First-principles data

We ran HSE06 with spin–orbit coupling on free holes in lithium cadmium borate (P-1) and found that its Seebeck coefficient at 900 K (doping 1e+18 per cm³) is 843 μV/K, its Seebeck coefficient at 900 K (doping 1e+19 per cm³) is 644 μV/K, its Seebeck coefficient at 900 K (doping 1e+20 per cm³) is 446 μV/K and its Seebeck coefficient at 900 K (doping 1e+21 per cm³) is 246 μV/K. When conduction electrons in cubic antiperovskite BiCa3N is calculated with HSE06 with spin–orbit coupling, the Seebeck coefficient at 900 K (doping 1e+18 per cm³) is -243 μV/K, the Seebeck coefficient at 900 K (doping 1e+19 per cm³) is -360 μV/K, the Seebeck coefficient at 900 K (doping 1e+20 per cm³) is -187 μV/K and the Seebeck coefficient at 900 K (doping 1e+21 per cm³) is -59 μV/K. When electrons in BaNb2V2O11 (R-3m) is calculated with r2SCAN with spin–orbit coupling, the Seebeck coefficient at 900 K (doping 1e+18 per cm³) is -733 μV/K, the Seebeck coefficient at 900 K (doping 1e+19 per cm³) is -535 μV/K, the Seebeck coefficient at 900 K (doping 1e+20 per cm³) is -341 μV/K and the Seebeck coefficient at 900 K (doping 1e+21 per cm³) is -165 μV/K. When conduction electrons in HgLiO4P (P-42_1m) is calculated with HSE06 with spin–orbit coupling, the Seebeck coefficient at 900 K (doping 1e+18 per cm³) is -535 μV/K, the Seebeck coefficient at 900 K (doping 1e+19 per cm³) is -338 μV/K and the Seebeck coefficient at 900 K (doping 1e+20 per cm³) is -157 μV/K. When conduction electrons in InLaTe2 (Amm2) is calculated with HSE06 with spin–orbit coupling, the Seebeck coefficient at 900 K (doping 1e+18 per cm³) is -126 μV/K, the Seebeck coefficient at 900 K (doping 1e+19 per cm³) is -289 μV/K, the Seebeck coefficient at 900 K (doping 1e+20 per cm³) is -206 μV/K and the Seebeck coefficient at 900 K (doping 1e+21 per cm³) is -91 μV/K. When free holes in tungsten monohydride (P6_3/mmc) is calculated with r2SCAN with spin–orbit coupling (remark: The undoped crystal's own electrons and holes change the coefficient by 10 μV/K or more up to 10²¹ per cm³ at 300 K, up to 10²¹ at 600 K and up to 10²¹ at 900 K, and the second set's often at heavier doping and lower temperature too. Those values hang on the overlap, and on giving electrons and holes the same relaxation time. r2SCAN can close a real gap), the Seebeck coefficient at 900 K (doping 1e+18 per cm³) is 3 μV/K, the Seebeck coefficient at 900 K (doping 1e+19 per cm³) is 3 μV/K, the Seebeck coefficient at 900 K (doping 1e+20 per cm³) is 3 μV/K and the Seebeck coefficient at 900 K (doping 1e+21 per cm³) is 5 μV/K. We ran r2SCAN with spin–orbit coupling on conduction electrons in Li16N8OTa2 (R-3) and found that its Seebeck coefficient at 900 K (doping 1e+18 per cm³) is -700 μV/K, its Seebeck coefficient at 900 K (doping 1e+19 per cm³) is -502 μV/K, its Seebeck coefficient at 900 K (doping 1e+20 per cm³) is -305 μV/K and its Seebeck coefficient at 900 K (doping 1e+21 per cm³) is -119 μV/K. We ran HSE06 with spin–orbit coupling on free holes in monticellite (calcium magnesium orthosilicate) (Pnma) and found that its Seebeck coefficient at 900 K (doping 1e+18 per cm³) is 873 μV/K, its Seebeck coefficient at 900 K (doping 1e+19 per cm³) is 675 μV/K, its Seebeck coefficient at 900 K (doping 1e+20 per cm³) is 476 μV/K and its Seebeck coefficient at 900 K (doping 1e+21 per cm³) is 280 μV/K. We ran HSE06 with spin–orbit coupling on conduction electrons in calcium niobium oxynitride (Pmc2_1) and found that its Seebeck coefficient at 900 K (doping 1e+18 per cm³) is -767 μV/K, its Seebeck coefficient at 900 K (doping 1e+19 per cm³) is -568 μV/K, its Seebeck coefficient at 900 K (doping 1e+20 per cm³) is -371 μV/K and its Seebeck coefficient at 900 K (doping 1e+21 per cm³) is -178 μV/K. When conduction electrons in Ba2F6Zn (Cmce) is calculated with HSE06 with spin–orbit coupling, the Seebeck coefficient at 900 K (doping 1e+18 per cm³) is -569 μV/K, the Seebeck coefficient at 900 K (doping 1e+19 per cm³) is -372 μV/K, the Seebeck coefficient at 900 K (doping 1e+20 per cm³) is -185 μV/K and the Seebeck coefficient at 900 K (doping 1e+21 per cm³) is -54 μV/K. We ran r2SCAN with spin–orbit coupling on conduction electrons in tantala (Pbam) and found that its Seebeck coefficient at 900 K (doping 1e+18 per cm³) is -685 μV/K, its Seebeck coefficient at 900 K (doping 1e+19 per cm³) is -488 μV/K, its Seebeck coefficient at 900 K (doping 1e+20 per cm³) is -295 μV/K and its Seebeck coefficient at 900 K (doping 1e+21 per cm³) is -129 μV/K. We ran r2SCAN with spin–orbit coupling on conduction electrons in Bi4S3Se3 (Pmc2_1) (remark: The undoped crystal's own electrons and holes change the coefficient by 10 μV/K or more up to 10¹⁸ per cm³ at 900 K, and the second set's often at heavier doping and lower temperature too. Those values hang on the gap, and on giving electrons and holes the same relaxation time. r2SCAN usually makes a gap too narrow. HSE06 gives these bands a gap of 1.11 eV) and found that its Seebeck coefficient at 900 K (doping 1e+18 per cm³) is -427 μV/K, its Seebeck coefficient at 900 K (doping 1e+19 per cm³) is -423 μV/K, its Seebeck coefficient at 900 K (doping 1e+20 per cm³) is -233 μV/K and its Seebeck coefficient at 900 K (doping 1e+21 per cm³) is -78 μV/K. When conduction electrons in CsGe4Li12Na3O16 (I4/m) is calculated with r2SCAN with spin–orbit coupling, the Seebeck coefficient at 900 K (doping 1e+18 per cm³) is -549 μV/K, the Seebeck coefficient at 900 K (doping 1e+19 per cm³) is -352 μV/K and the Seebeck coefficient at 900 K (doping 1e+20 per cm³) is -168 μV/K. We ran HSE06 with spin–orbit coupling on electrons in LiCaN (Pnma) and found that its Seebeck coefficient at 900 K (doping 1e+18 per cm³) is -488 μV/K, its Seebeck coefficient at 900 K (doping 1e+19 per cm³) is -293 μV/K and its Seebeck coefficient at 900 K (doping 1e+20 per cm³) is -123 μV/K. When conduction electrons in potassium nickel(IV) periodate (P312) is calculated with HSE06 with spin–orbit coupling, the Seebeck coefficient at 900 K (doping 1e+18 per cm³) is -826 μV/K, the Seebeck coefficient at 900 K (doping 1e+19 per cm³) is -627 μV/K, the Seebeck coefficient at 900 K (doping 1e+20 per cm³) is -429 μV/K and the Seebeck coefficient at 900 K (doping 1e+21 per cm³) is -229 μV/K. We ran r2SCAN with spin–orbit coupling on free holes in CsS3 (P-1) and found that its Seebeck coefficient at 900 K (doping 1e+18 per cm³) is 726 μV/K, its Seebeck coefficient at 900 K (doping 1e+19 per cm³) is 528 μV/K, its Seebeck coefficient at 900 K (doping 1e+20 per cm³) is 329 μV/K and its Seebeck coefficient at 900 K (doping 1e+21 per cm³) is 134 μV/K. When conduction electrons in Cu2S3Si (Imm2) is calculated with r2SCAN with spin–orbit coupling (remark: The undoped crystal's own electrons and holes change the coefficient by 10 μV/K or more up to 10¹⁹ per cm³ at 600 K and up to 10²⁰ at 900 K, and the second set's often at heavier doping and lower temperature too. Those values hang on the gap, and on giving electrons and holes the same relaxation time. r2SCAN usually makes a gap too narrow. HSE06 gives these bands a gap of 1.14 eV), the Seebeck coefficient at 900 K (doping 1e+18 per cm³) is -156 μV/K, the Seebeck coefficient at 900 K (doping 1e+19 per cm³) is -212 μV/K, the Seebeck coefficient at 900 K (doping 1e+20 per cm³) is -251 μV/K and the Seebeck coefficient at 900 K (doping 1e+21 per cm³) is -105 μV/K. When holes in Ba5Sb3F (I4/mcm) is calculated with HSE06 with spin–orbit coupling, the Seebeck coefficient at 900 K (doping 1e+18 per cm³) is 520 μV/K, the Seebeck coefficient at 900 K (doping 1e+19 per cm³) is 375 μV/K, the Seebeck coefficient at 900 K (doping 1e+20 per cm³) is 194 μV/K and the Seebeck coefficient at 900 K (doping 1e+21 per cm³) is 48 μV/K. When free holes in sulphur trioxide (P2_1/c) is calculated with HSE06 with spin–orbit coupling, the Seebeck coefficient at 900 K (doping 1e+18 per cm³) is 832 μV/K, the Seebeck coefficient at 900 K (doping 1e+19 per cm³) is 633 μV/K, the Seebeck coefficient at 900 K (doping 1e+20 per cm³) is 435 μV/K and the Seebeck coefficient at 900 K (doping 1e+21 per cm³) is 240 μV/K. When free holes in Al2CaSe4 (Cccm) is calculated with HSE06 with spin–orbit coupling, the Seebeck coefficient at 900 K (doping 1e+18 per cm³) is 725 μV/K, the Seebeck coefficient at 900 K (doping 1e+19 per cm³) is 527 μV/K, the Seebeck coefficient at 900 K (doping 1e+20 per cm³) is 330 μV/K and the Seebeck coefficient at 900 K (doping 1e+21 per cm³) is 146 μV/K. We ran r2SCAN with spin–orbit coupling on free holes in Ca4Cl6O (P6_3mc) (remark: The holes are so heavy that they may hop rather than move in bands, which the calculation assumes) and found that its Seebeck coefficient at 900 K (doping 1e+18 per cm³) is 847 μV/K, its Seebeck coefficient at 900 K (doping 1e+19 per cm³) is 649 μV/K, its Seebeck coefficient at 900 K (doping 1e+20 per cm³) is 450 μV/K and its Seebeck coefficient at 900 K (doping 1e+21 per cm³) is 252 μV/K. We ran HSE06 with spin–orbit coupling on holes in elpasolite Cs2LiYCl6 (Fm-3m) and found that its Seebeck coefficient at 900 K (doping 1e+18 per cm³) is 828 μV/K, its Seebeck coefficient at 900 K (doping 1e+19 per cm³) is 630 μV/K, its Seebeck coefficient at 900 K (doping 1e+20 per cm³) is 431 μV/K and its Seebeck coefficient at 900 K (doping 1e+21 per cm³) is 234 μV/K. We ran r2SCAN with spin–orbit coupling on free holes in C12H12Br2CdN2O2 (P-1) (remark: The holes are so heavy that they may hop rather than move in bands, which the calculation assumes) and found that its Seebeck coefficient at 900 K (doping 1e+18 per cm³) is 785 μV/K, its Seebeck coefficient at 900 K (doping 1e+19 per cm³) is 586 μV/K, its Seebeck coefficient at 900 K (doping 1e+20 per cm³) is 388 μV/K and its Seebeck coefficient at 900 K (doping 1e+21 per cm³) is 186 μV/K. We ran HSE06 with spin–orbit coupling on free holes in BaCa2In6O12 (P-6) and found that its Seebeck coefficient at 900 K (doping 1e+18 per cm³) is 868 μV/K, its Seebeck coefficient at 900 K (doping 1e+19 per cm³) is 670 μV/K, its Seebeck coefficient at 900 K (doping 1e+20 per cm³) is 472 μV/K and its Seebeck coefficient at 900 K (doping 1e+21 per cm³) is 276 μV/K.